Calculated properties

B2 Fe2 Ti1 W1 [P-62m], spin polarization neglected by r²SCAN -> shear modulus 172 GPa, Young's modulus 428 GPa
Sc2Co2Pb [P4/mbm], no spin by r²SCAN -> shear modulus 43 GPa, Young's modulus 112 GPa
Ti2MnCo [Fm-3m] by r²SCAN -> shear modulus 97.2 GPa, Young's modulus 248 GPa
orthorhombic NdCrO3 by GGA-PBE -> shear modulus 87 GPa, Young's modulus 223 GPa
Rb3Mg2HgBi3 [Cmme] by r2SCAN+rVV10 -> shear modulus 9 GPa, Young's modulus 24 GPa
Fe1 Si2 [C2/m] by r²SCAN -> shear modulus 107 GPa, Young's modulus 266 GPa [experimental value: Fe1 Si2 (Cmce): Young's modulus = 205 GPa]
Ag1 Cd2 Cs1 F6 [Pmc21] by r2SCAN+rVV10 -> shear modulus 16 GPa, Young's modulus 45 GPa
H2 Mg1 Mn1 O4 [P21/c] by r2SCAN+rVV10 -> shear modulus 113 GPa, Young's modulus 278 GPa
Cd3 Mg1 Se4 [I-42m] by r2SCAN+rVV10 -> shear modulus 15 GPa, Young's modulus 41 GPa
Lu2Ru3Zn3 [R-3m] by r²SCAN -> shear modulus 37 GPa, Young's modulus 102 GPa
Al1 Mg1 O5 P1 [C2/m] by r²SCAN -> shear modulus 65 GPa, Young's modulus 159 GPa
Cu3 Te3 Y1 [R-3] by r2SCAN+rVV10 -> shear modulus 16 GPa, Young's modulus 44 GPa
Eu1 Ga6 Sr2 [P6/mmm] by r²SCAN -> shear modulus 37.9 GPa, Young's modulus 90 GPa
Au3 La4 Si3 Zn4 [Amm2] by r²SCAN -> shear modulus 38 GPa
BaB2O4 [C2/c] by r2SCAN+rVV10 -> shear modulus 28 GPa, Young's modulus 74 GPa [experimental value: BaB2O4 (β, R3): Young's modulus = 30 GPa; BaB2O4 (phase not stated): shear modulus = 11 GPa]
Al4 Os2 Ru3 Ti1 [P4/mmm] by r²SCAN -> shear modulus 123 GPa, Young's modulus 314 GPa
As1 Mg1 Na1 [F-43m] by r²SCAN -> shear modulus 30 GPa, Young's modulus 74 GPa
Al1 Be4 Pt1 [F-43m] by r²SCAN -> shear modulus 141 GPa, Young's modulus 330 GPa
Ca1 O6 Pb1 Te1 [P42nm] by r²SCAN -> shear modulus 59 GPa, Young's modulus 155 GPa
F4 Li1 Lu1 [I41/a] by r²SCAN -> shear modulus 36 GPa, Young's modulus 95 GPa
kesterite Ag2CdSnSe4 by r2SCAN+rVV10 -> shear modulus 11 GPa, Young's modulus 31 GPa
Cr1 Dy1 O3 [Pnma] by GGA-PBE -> shear modulus 94.1 GPa, Young's modulus 243 GPa
TaNi8 [I4/mmm] by r²SCAN -> shear modulus 95 GPa, Young's modulus 251 GPa
Sc1 Zn2 Zr1 [Fm-3m] by GGA-PBE -> shear modulus 42 GPa, Young's modulus 110 GPa
As3 Mo4 Sb1 [Pm] by r²SCAN -> shear modulus 77 GPa, Young's modulus 201 GPa
CsCl-type HfOs, spin polarization neglected by GGA-PBE -> shear modulus 118 GPa, Young's modulus 301 GPa
Li1 S2 Y1 [R-3m] by r²SCAN -> shear modulus 30.9 GPa, Young's modulus 77 GPa
Al2 Co1 Ga1 O6 [R3] by r2SCAN+U -> shear modulus 147 GPa, Young's modulus 371 GPa
rhombohedral LaCuO3 by r²SCAN -> shear modulus 69 GPa, Young's modulus 184 GPa
B4 Gd1 Ni4 [P42/n] by r²SCAN -> shear modulus 79 GPa, Young's modulus 210 GPa
B1 H3 Li6 N2 [I4/mmm] by r²SCAN -> shear modulus 24 GPa, Young's modulus 60 GPa
Al1 B1 Co2 [Fm-3m] by r²SCAN -> shear modulus 80 GPa, Young's modulus 217 GPa